DFT results

| formula | symmetry | case | theory | remark | result | experiment |
|---|---|---|---|---|---|---|
| La2Ni4ZnSb3 | P-4m2 | - | DFT (r2SCAN) | - | PDOS(EF) of lanthanum 5d orbitals per eV per atom of La 0.71; PDOS(EF) of lanthanum 4f orbitals per eV per atom of La 0.091; PDOS(EF) of nickel 3d orbitals per eV per atom of Ni 0.47; PDOS(EF) of zinc 3d orbitals per eV per atom of Zn 0.010; PDOS(EF) of antimony 5s orbitals per eV per atom of Sb 0.018; PDOS(EF) of antimony 5p orbitals per eV per atom of Sb 0.26 | - |
| Sc4PS4 | I4/m | - | DFT (r2SCAN) | metallic, and in good metals electrons carry most of the heat | κe (Wiedemann–Franz, 300 K) 22 W/m-K; Pugh's ratio B/G 1.45; speed of longitudinal sound waves 6.98 km/s; speed of sound (transverse waves) 4.18 km/s; mean sound velocity vm 4.63 km/s; Debye characteristic temperature 509 K; minimum lattice thermal conductivity κ_min 1.2 W/m-K | - |
| ZrCu | P4/nmm | - | DFT (r2SCAN) | - | shear modulus G 49 GPa; elastic modulus 130 GPa | ZrCu (amorphous): shear modulus = 31.25 GPa (metallic glass), Young's modulus = 85.3 GPa (293 K) |
| CaAu2Se2 | P-3m1 | - | r²SCAN+SOC | - | formation energy from the elements -0.73 eV atom⁻¹ | - |
| Bi2NiInO6 | Pc | - | r²SCAN+U | - | Pugh's ratio B/G 2.30; speed of longitudinal sound waves 4.90 km/s; speed of sound (transverse waves) 2.57 km/s; mean sound velocity vm 2.88 km/s; Debye characteristic temperature 366 K; minimum lattice thermal conductivity κ_min 1.0 W/m-K | - |
| Zr3PdPtAuZn3 | P-6 | - | DFT (r2SCAN) | - | width of the energy range where the principal components of Re ε differ in sign 0.00 eV; mean imaginary part of the interband dielectric function from 800 to 2500 nm 36 | - |
| BaAgSeF | P4/nmm | electrons in the conduction band | HSE06 + SOC | - | 600 K Seebeck coefficient when doped to 1e+18 carriers per cubic centimeter -442 μV K⁻¹; 600 K Seebeck coefficient when doped to 1e+19 carriers per cubic centimeter -249 μV K⁻¹; 600 K Seebeck coefficient when doped to 1e+20 carriers per cubic centimeter -92 μV K⁻¹ | - |
| La2Au3ZnGe4 | P-4m2 | - | DFT (r2SCAN) | - | cell volume per atom 20.8 Å³ per atom | - |
| rock-salt SnSb | Fm-3m | 119Sn Mössbauer spectrum | r²SCAN+rVV10 | - | Sn isomer shift relative to CaSnO3 or SnO2 2.50 mm/s; Mössbauer quadrupole splitting of tin 0.00 mm/s | - |
| La2CrO5 | Pnma | - | r²SCAN+U shifted to the HSE06 gap | - | direct absorption onset at α = 1 μm⁻¹ 3.26 eV; theoretical offset of the absorption onset above the band gap 0.08 eV; direct absorption onset at α = 10 μm⁻¹ 4.25 eV; optical absorption coefficient for vertical transitions at a wavelength of 589 nm 0.00 per μm; theoretical maximum power conversion efficiency of a 0.5 μm thick solar cell from direct absorption 1.7 % | - |
| BaAgCuSe2 | Cmme | - | r²SCAN + SOC | - | Eg (r2SCAN+SOC) 1.23 eV | - |
| SrLaZn2Si2 | P-3m1 | - | MACE-MPA-0 (machine-learned potential) | - | formation energy from the elements -0.54 eV atom⁻¹ | - |